Simulation summary

Within PET-MAD-S 1.6 (machine-learned potential), B2 VRu is found to have a cell volume (2 atoms) of 26.76 Å³. Within SOGGA, orthorhombic Pb3Se2S (space group Cmcm, no. 63) is found to have a volume of the unit cell of 657.3 Å³ and a number of atoms in the cell of 24. Within PBEsol, MnP-type RuP is found to have a unit cell volume of 105.2 Å³ and a number of atoms in the cell of 8. Within SevenNet-l3i5 (machine-learned potential), WC-type MoN (space group P-6m2) is found to have a conventional cell volume (2 atoms) of 20.58 Å³.